DFT results

compound & symmetry & theory & volume of the unit cell (3 atoms) [Å³] & volume per atom [Å³] \\
\hline
WHfC & P3m1 & PBE & 42.44 & 14.15 \\